Calculated properties

## MnB2GeO6 (R-3), spins alternating (10-10) planes
DFT (PBEsol) results
net magnetic moment μ: 0.0 μB per atom

## La2CoN2 (I4/mmm)
r²SCAN+rVV10 results
remark: the magnetic order is undecided
net magnetic moment μ: 0.0 μB per atom

## In2FeSi (P2_1)
r2SCAN meta-GGA results
net magnetic moment μ: 0.0 μB per atom

## LaSrGe (Pnma)
r2SCAN meta-GGA results
net magnetic moment μ: 0.3 μB per atom

## CuTlO (P4/nmm)
r²SCAN+U results
net magnetic moment μ: 0.0 μB per atom

## MgCu2Tl3F9 (Pmm2)
r²SCAN+U results
net magnetic moment μ: 0.0 μB per atom

## zinc-blende copper(I) fluoride
PBE0 results
net magnetic moment μ: 0.0 μB per atom

## In3Cr2Cl7 (C2/m)
r²SCAN+U+rVV10 results
net magnetic moment μ: 0.7 μB per atom

## PdPtCo2 (P4/mmm), spins ferromagnetic
DFT (PBEsol) results
net magnetic moment μ: 1.1 μB per atom

## RhY6Sb2 (P-62m)
r²SCAN+rVV10 results
net magnetic moment μ: 0.4 μB per atom

## CrLaS3 (Pnma)
r2SCAN meta-GGA results
net magnetic moment μ: 0.6 μB per atom

## Zr5Si3N (P6_3/mcm)
r2SCAN meta-GGA results
net magnetic moment μ: 0.0 μB per atom